Calculated properties

- CdTe: LDA conventional cell volume (8 atoms) 265.0 Å³
- Li4C3 (C2/m, No. 12): r2SCAN+rVV10 volume of the unit cell (14 atoms) 135.1 Å³